When AuHo in Cmcm is calculated with DFT (r2SCAN), the elastic stiffness constant C44 is 33.9 GPa, the elastic stiffness constant C55 is 51.0 GPa and the elastic stiffness constant C66 is 1.4 GPa. We ran DFT (r2SCAN) on Ag₂O₂Pd in C2/m and found that its elastic stiffness constant C11 is 147 GPa, its elastic stiffness constant C12 is 50.9 GPa, its elastic stiffness constant C13 is 91.0 GPa, its elastic stiffness constant C22 is 222 GPa, its elastic stiffness constant C23 is 95.6 GPa and its elastic stiffness constant C33 is 156 GPa.